First-principles data

AlC$_{3}$V$_{4}$ MAX phase (P6$_{3}$/mmc) by r²SCAN => volume of the unit cell (Z = 2) 166.2 Å³
cubic GdNiSb by PBEsol => unit cell volume 251.2 Å³, number of formula units Z 4, volume per atom 20.94 Å³
B$_{3}$NaP (P-3m1) by HSE06 => conventional cell volume (Z = 2) 133.3 Å³
Mg$_{2}$N$_{4}$SiSn (I-42m) by LDA => cell volume 189.3 Å³, number of formula units Z 2
silicon monotelluride (SiTe) (Imma) by LDA => unit cell volume 239.6 Å³, number of atoms in the cell 8
zinc telluride (ZnTe) (R-3m) by r2SCAN+rVV10 => cell volume (hexagonal axes, 12 atoms) 335.6 Å³, volume per atom 27.96 Å³
NaAsS2 (C2/c) by HSE06 => unit cell volume 365.5 Å³, number of formula units Z 4
body-centered cubic elemental rubidium by revPBE => unit-cell volume (2 atoms) 198.2 Å³
Ir$_{3}$LaPt$_{2}$ (P6/mmm) by PBEsol => cell volume V (Z = 1) 106.4 Å³
ordered Sn$_{0.5}$Si$_{0.5}$O$_{2}$ (P6$_{3}$) by PBEsol => unit cell volume 230.8 Å³, number of atoms in the cell 12
CoS$_{4}$Ti$_{2}$ (C2/m) by r²SCAN => unit cell volume 228.3 Å³, number of formula units Z 2
CCuY (P4$_{2}$/mmc) by HSE06 => cell volume V (6 atoms) 95.56 Å³
Co$_{3}$GaSc$_{4}$ (P4/mmm) by SOGGA11 => unit-cell volume 137.2 Å³, number of atoms in the cell 8
rock salt manganese monoselenide by r2SCAN+rVV10 => volume of the unit cell (8 atoms) 157.2 Å³
Br$_{6}$CaLi$_{2}$Pb (R3) by r²SCAN => conventional cell volume (hexagonal axes) 868.9 Å³, number of formula units Z 3
Ag2Cu2TeO6 (C2/m) by r²SCAN => unit cell volume 301.9 Å³, number of atoms in the cell 22